| compound | symmetry | method | remark | energy of formation [eV per atom] | observed |
|---|---|---|---|---|---|
| La₂S₂Te | Immm | DFT-PBEsol | - | -1.95 | - |
| TaFeSi₂ | Immm | DFT-r2SCAN | - | -0.43 | - |
| LaNpO5 | C2/c | DFT-r2SCAN | - | -3.12 | - |
| thorium molybdate | P4/mcc | DFT-r2SCAN | - | -2.70 | ThMo2O8 (phase not stated): formation enthalpy -2742.2 kJ/mol (298.15 K, solution calorimetry) |
| YCu₅S₄ | Immm | DFT-r2SCAN | - | -0.68 | - |
| PdPtZn10 | C2/m | BEEF-vdW | - | -0.21 | - |
| LuAg₂GaS₄ | I-4 | DFT-PBEsol | - | -0.83 | - |
| CsSbBr6 | C2/m | r²SCAN+rVV10 | - | -0.90 | - |
| Co₃Ru₇ | C2/m | DFT-r2SCAN | doubtful: it includes the strain energy of another functional's geometry | 0.24 | - |
| IrCuGa₄ | I422 | PET-OMat-S (machine-learned potential) | - | -0.23 | - |
| Nb2Pd | Fmmm | DFT-r2SCAN | - | -0.25 | - |
| Zr₃SiS₄ | R-3m | DFT-r2SCAN | - | -1.50 | - |
| Mo4Cr3 | I4/mmm | PET-OMat-S (machine-learned potential) | - | 0.09 | - |
| Ca₄P₂Se | Cc | DFT-r2SCAN | - | -1.62 | - |
| W₂RhZn | P4/nmm | DFT-r2SCAN | - | -0.19 | - |
| LiTiO(AsO4) | Pnma | DFT-r2SCAN | - | -2.34 | - |
| Y₃Ir₂Ge₄ | C2/m | DFT-r2SCAN | - | -0.91 | - |
| CH₃EuO₇S | P4₃ | r²SCAN+rVV10 | - | -1.68 | - |
| Ba₂In₂Se₅ | Pbca | DFT-r2SCAN | - | -1.52 | - |
| Sr₂CN₂F₂ | P-3m1 | PET-MAD-S 1.6 (machine-learned potential) | - | -2.42 | - |
| Zr4FeSi | P4/mcc | DFT-r2SCAN | - | -0.39 | - |
| Y2Mo4O15 | P21/c | DFT-r2SCAN | - | -2.61 | - |
| La₈CoRhAu₂ | P2/m | DFT-r2SCAN | - | -0.40 | - |
| zirconium tetrachloride | P2/c | DFT-r2SCAN | - | -2.10 | formation enthalpy -981 kJ/mol (298 K) |